Computed values

| crystal | space group | system | functional | remark | result |
|---|---|---|---|---|---|
| AcAlO₃ | Pm-3m, cubic | - | HSEsol | - | calculated bandgap energy 5.50 eV |
| cryolite-type sodium hexafluorogallate | - | (10-1) surface plane, terminated by F over F, F and Na | r2SCAN meta-GGA | - | energy of filled surface states above the top of the valence band 1.82 eV; lowest empty surface level below the bottom of the conduction band 0.21 eV; mean tensile surface stress (τ_11 + τ_22)/2 0.9 N/m |
| NbRhPtZn | I-4m2 | - | r2SCAN meta-GGA | - | electric field gradient V_zz at Nb -0.64 ×10²¹ V/m²; asymmetry parameter η of the Nb EFG tensor 0.00; unsigned quadrupole coupling constant (QCC) of Nb 4.99 MHz; position of the highest-frequency peak in the niobium NQR spectrum 0.831 MHz; electric field gradient V_zz at Rh -2.45 ×10²¹ V/m²; asymmetry parameter η of the Rh EFG tensor 0.00 |
| CaTeO3 | P21 | - | the Bethe-Salpeter equation for an X-ray absorption spectrum (on r2SCAN's bands) | at one of O's 9 sites | X-ray absorption cross section at the first maximum of the oxygen K edge from the Bethe–Salpeter equation 2.38 Mb |
| orthorhombic ZrGeTe₄(010)/tetragonal InGaSb₂(100) [zincblende (110)] heterojunction | - | - | r2SCAN+rVV10 with HSE06 band edges | - | valence band offset of ZrGeTe₄ with respect to InGaSb₂ 0.02 eV; conduction band offset of ZrGeTe₄ with respect to InGaSb₂ 0.55 eV |
| Ca2MoO5 | I4mm | - | DFT (PBEsol) | - | calculated direct band gap 3.306 eV |
| YCoGa | P31m, trigonal | gallium-site aluminum (AlGa), 1-in-9 replacement | r2SCAN+SOC | doubtful: it includes the strain energy of another functional's geometry | energy of substitution -0.11 eV |
| LaV₂Si₂C | P4/mmm, tetragonal | - | OFR2 | - | near-Fermi-level density of states (DOS, window half-width ≈ 0.2 eV) 0.608 states/eV per atom |
| CrMnPt₄Al₂ | P4/mmm, tetragonal | lattice parameters set to CrMnRh₄Al₂ values | DFT (PBEsol) | - | magnetic moment per atom 0.92 μB/atom |
| Li₂AcAlSe₃S | Cm, monoclinic | - | DFT (PBEsol) | - | cell volume per atom 22.5 Å^3/atom |
| C₄H₅N₃O₂ | P1, triclinic | uniaxial [010] strain of +2%, laterally clamped | rVV10 | - | m_e* 2.66 m_e |
| TaCo₂Cu | I4/mmm, tetragonal | - | r2SCAN meta-GGA | - | cell volume per atom 12.6 Å^3/atom |